Calculated properties

DFT-r2SCAN gives Hf₂RhZn intermetallic (No. 123) a field gradient Vzz (Zn) of -1.29 ×10²¹ V/m², a field gradient's asymmetry (Zn) of 0.00, a quadrupole coupling size (Zn) of 3.80 MHz and a highest NQR line (Zn) of 1.14 MHz.
r2SCAN+rVV10 predicts that melt-quenched amorphous Nb₀.₆₉Ta₀.₁₈Ti₀.₁₃O₂.₄₃₅ (remark: a learned potential made the glass; the cells have voids) has a density of 4.78 g/cm³.
DFT-r2SCAN gives the 193Ir Mössbauer spectrum of Y₂IrPtSi₄ (yttrium iridium platinum silicide) (No. 38) an isomer shift against Ir metal (Ir) of 1.05 mm/s.
r2SCAN and r2SCAN+rVV10 predicts that ZnInAlSe₄ (zinc indium aluminum selenide) (No. 82) has a static permittivity of 9.3.
r2SCAN+U gives Na5CoO2(CO3) (P2) a mean Bader charge (Na) of 0.87 e, a mean Bader charge (Co) of 0.30 e, a mean Bader charge (C) of 2.32 e and a mean Bader charge (O) of -1.39 e.
MACE-MPA-0 (machine-learned potential) gives La3Bi2S (P-3m1) a lowest optical phonon at the zone centre (negative if imaginary) of 57.87 cm⁻¹.
DFT-r2SCAN predicts that CuZnS₂O₈ (No. 14) has an elastic constant (C11) of 111 GPa, an elastic constant (C12) of 67.7 GPa, an elastic constant (C13) of 38.7 GPa, an elastic constant (C22) of 170 GPa, an elastic constant (C23) of 50.7 GPa and an elastic constant (C33) of 103 GPa.
r2SCAN+rVV10 shifted to the HSE06 gap predicts that CaO₂Cl₂ (No. 12) has an onset of direct absorption at 1 per μm of 5.09 eV, a calculated onset above band gap of 0.04 eV, an onset of direct absorption at 10 per μm of 8.60 eV, a direct absorption at 589 nm of 0.00 per μm and an efficiency of an ideal solar cell 0.5 μm thick by direct absorption of 0.0 %.